First-principles data

SrSn2Sb2 (R-3m) was studied in r2SCAN+rVV10, where its elastic tensor component C11 equals 88.7 GPa, its elastic tensor component C12 equals 21.6 GPa, its elastic tensor component C13 equals 24.7 GPa, its elastic tensor component C33 equals 54.6 GPa, its elastic tensor component C44 equals 37.3 GPa and its elastic tensor component C14 equals -16.3 GPa.

Ba2Au6ZnSn (C2/m) was studied in DFT-r2SCAN, where its elastic tensor component C11 equals 83.1 GPa, its elastic tensor component C12 equals 53.2 GPa, its elastic tensor component C13 equals 53.2 GPa, its elastic tensor component C22 equals 64.8 GPa, its elastic tensor component C23 equals 56.3 GPa and its elastic tensor component C33 equals 91.5 GPa.

RbMoO(PO4)Cl (P4/nmm) was studied in r2SCAN+U, where its elastic tensor component C11 equals 207 GPa, its elastic tensor component C12 equals 24.6 GPa, its elastic tensor component C13 equals 13.4 GPa, its elastic tensor component C33 equals 45.4 GPa, its elastic tensor component C44 equals 0.3 GPa and its elastic tensor component C66 equals 23.6 GPa.

Cs2(C6HO4Cl2)2(C6H2O4Cl2)·6H2O (P-1) was studied in r2SCAN+rVV10, where its elastic tensor component C11 equals 47.7 GPa, its elastic tensor component C12 equals 15.3 GPa, its elastic tensor component C13 equals 12.2 GPa, its elastic tensor component C22 equals 55.9 GPa, its elastic tensor component C23 equals 10.6 GPa and its elastic tensor component C33 equals 27.8 GPa.

Within DFT-r2SCAN, LaGeS3 (P21/c) is found to have an elastic tensor component C46 of -0.1 GPa.

AlZn2AuCa (Imm2) was studied in DFT-r2SCAN, where its elastic tensor component C44 equals 34.4 GPa, its elastic tensor component C55 equals 31.3 GPa and its elastic tensor component C66 equals 28.0 GPa.

Zn8AuCu2 (Imm2) was studied in DFT-r2SCAN, where its elastic tensor component C44 equals 53.8 GPa, its elastic tensor component C55 equals 49.4 GPa and its elastic tensor component C66 equals 41.2 GPa.

Bi9La2Ca (P4/mmm) was studied in r2SCAN+rVV10, where its elastic tensor component C11 equals 66.4 GPa, its elastic tensor component C12 equals 53.1 GPa, its elastic tensor component C13 equals 50.5 GPa, its elastic tensor component C33 equals 64.6 GPa, its elastic tensor component C44 equals 20.0 GPa and its elastic tensor component C66 equals 25.1 GPa.

Within DFT-r2SCAN, Pt2Rh3Ru4 (C2/m) is found to have an elastic tensor component C46 of 3.8 GPa.

Within DFT-r2SCAN, HfSc2C2 (R-3m) (remark: elastically unstable) is found to have an elastic tensor component C11 of 288 GPa, an elastic tensor component C12 of 69.5 GPa, an elastic tensor component C13 of 20.4 GPa, an elastic tensor component C33 of 178 GPa, an elastic tensor component C44 of -7.7 GPa and an elastic tensor component C14 of -3.3 GPa.

TaNd3O7 (C2221) was studied in DFT-r2SCAN, where its elastic tensor component C11 equals 162 GPa, its elastic tensor component C12 equals 82.5 GPa, its elastic tensor component C13 equals 99.1 GPa, its elastic tensor component C22 equals 262 GPa, its elastic tensor component C23 equals 116 GPa and its elastic tensor component C33 equals 299 GPa.

Within DFT-r2SCAN, Fe3Tb4B6 (C2/m) is found to have an elastic tensor component C46 of -5.8 GPa.